First-principles data

PBEsol gives monoclinic CaSb$_{2}$S$_{3}$O (#8) a lowest Γ-point phonon frequency excluding acoustic modes (imaginary reported as negative) of -78.79 cm-1, an ε$_{∞}$ (isotropic average) of 7.473 and a direction-averaged n(0) of 2.734. r2SCAN predicts that rhombohedral RbScC$_{2}$O$_{6}$ (#148) has a lowest Γ-point phonon frequency excluding acoustic modes (imaginary reported as negative) of 85.18 cm-1, an ε$_{∞}$ (isotropic average) of 2.761, a direction-averaged n(0) of 1.662 and a birefringence (n$_{e}$ − n$_{o}$) of -0.246. HISS predicts that cubic IrGe (iridium germanide) (#198) has a lowest Γ-point phonon frequency excluding acoustic modes (imaginary reported as negative) of 102.8 cm-1. SevenNet-l3i5 (machine-learned potential) predicts that monoclinic La$_{2}$Ag$_{2}$O$_{5}$ (lanthanum silver oxide) (#12) (-1.5% (100) biaxial strain) has a lowest Γ-point phonon frequency excluding acoustic modes (imaginary reported as negative) of 62.99 cm-1. PBEsol predicts that tetragonal Fr$_{2}$RbH$_{3}$ (francium rubidium hydride) (#139) has a lowest Γ-point phonon frequency excluding acoustic modes (imaginary reported as negative) of 24.68 cm-1, an ε$_{∞}$ (isotropic average) of 3.562, a direction-averaged n(0) of 1.887 and a birefringence (n$_{e}$ − n$_{o}$) of -0.019. PET-OMat-S+D3(BJ) (machine-learned potential) predicts that ZrSn2S4Se2 (P3m1) (at 2 GPa) has a lowest Γ-point phonon frequency excluding acoustic modes (imaginary reported as negative) of 31.29 cm-1. HISS gives orthorhombic RbCu$_{2}$VS$_{4}$ (rubidium copper vanadium sulfide) (#40) a lowest Γ-point phonon frequency excluding acoustic modes (imaginary reported as negative) of 39.38 cm-1. rVV10 predicts that hexagonal TiMoTe$_{4}$ (titanium molybdenum telluride) (#187) has a lowest Γ-point phonon frequency excluding acoustic modes (imaginary reported as negative) of 21.08 cm-1. LDA gives rhombohedral graphite (carbon) (strained +2.25% in shear between [1-100] and [11-20]) a lowest Γ-point phonon frequency excluding acoustic modes (imaginary reported as negative) of 880.9 cm-1. PBEsol predicts that rhombohedral InAl$_{5}$N$_{4}$As$_{2}$ (#146) (+2.4% (0001) biaxial strain, out-of-plane dimension fixed) has a lowest Γ-point phonon frequency excluding acoustic modes (imaginary reported as negative) of 84.60 cm-1, an ε$_{∞}$ (isotropic average) of 7.385 and a direction-averaged n(0) of 2.718. SevenNet-0 (machine-learned potential) predicts that barium scandium ruthenium oxide (Ba2ScRuO6) (R-3m, No. 166) (using the Ba2LaRuO6 cell parameters) has a lowest Γ-point phonon frequency excluding acoustic modes (imaginary reported as negative) of -204.9 cm-1. PET-OMat-S (machine-learned potential) gives CePdBi (P63/mmc) (on the lattice of CePdSb) a lowest Γ-point phonon frequency excluding acoustic modes (imaginary reported as negative) of -49.19 cm-1. EAM (force field) predicts that orthorhombic intermetallic MoNi$_{5}$ (#65) (at 8 gigapascals) has a lowest Γ-point phonon frequency excluding acoustic modes (imaginary reported as negative) of 179.3 cm-1. PET-MAD-S 1.6 (machine-learned potential) gives trigonal BaMgCu$_{2}$P$_{2}$ (barium magnesium copper phosphide) (#164) (+0.5% (11-20) biaxial strain) a lowest Γ-point phonon frequency excluding acoustic modes (imaginary reported as negative) of 85.04 cm-1. HSE06 gives tetragonal intermetallic TaGa$_{2}$Al (#139) a lowest Γ-point phonon frequency excluding acoustic modes (imaginary reported as negative) of 123.0 cm-1. PET-OMat-S+D3(BJ) (machine-learned potential) predicts that tetragonal Zn$_{5}$S$_{2}$SeTe$_{2}$ (#119) has a lowest Γ-point phonon frequency excluding acoustic modes (imaginary reported as negative) of 42.28 cm-1, an isotropic average of the lattice thermal conductivity tensor at room temperature of 8.121 W/(m·K), a lattice contribution to the thermal conductivity normal to the c axis at room temperature of 9.575 W/(m·K) and an orientation-averaged phonon thermal conductivity at room temperature for isotopically pure material of 8.367 W/(m·K). r2SCAN gives rhombohedral TaV$_{2}$MoO$_{6}$ (tantalum vanadium molybdenum oxide) (#146) (remark: doubtful) a lowest Γ-point phonon frequency excluding acoustic modes (imaginary reported as negative) of 149.9 cm-1. PBEsol gives CaYPt4In2 (P-6m2) a lowest Γ-point phonon frequency excluding acoustic modes (imaginary reported as negative) of 54.81 cm-1, a basal-plane resistivity due to electron-phonon scattering at room temperature of 13.95 micro-ohm cm, a phonon-induced electrical resistivity in the c direction at room temperature of 21.23 micro-ohm cm, an electron-phonon coupling parameter of 0.259 and an electron mean free path (EMFP) at room temperature of 10.78 nm. r2SCAN gives rhombohedral Ga$_{3}$AlP$_{2}$Sb$_{2}$ (#160) (uniaxial strain ε = +1.2% along [11-20]) a lowest Γ-point phonon frequency excluding acoustic modes (imaginary reported as negative) of 43.03 cm-1. PET-OMat-S (machine-learned potential) gives trigonal intermetallic Mn$_{2}$FePdNi$_{2}$ (#156) a lowest Γ-point phonon frequency excluding acoustic modes (imaginary reported as negative) of 103.2 cm-1. PBEsol gives TiSiC2 (P-4m2) (at 15 GPa) a lowest Γ-point phonon frequency excluding acoustic modes (imaginary reported as negative) of 245.8 cm-1. PBEsol predicts that rhombohedral In$_{3}$Ga$_{5}$P$_{2}$As$_{6}$ (#160) (strained +2.4% in shear between [1-100] and [0001]) has a lowest Γ-point phonon frequency excluding acoustic modes (imaginary reported as negative) of 25.27 cm-1. PET-OMat-S (machine-learned potential) gives tetragonal Si$_{5}$GeSn$_{4}$ (#119) (at 4 gigapascals) a lowest Γ-point phonon frequency excluding acoustic modes (imaginary reported as negative) of 54.88 cm-1. PET-OMAD-S (machine-learned potential) predicts that Zr3Ag3Cu2 (P-62m) has a lowest Γ-point phonon frequency excluding acoustic modes (imaginary reported as negative) of 105.8 cm-1.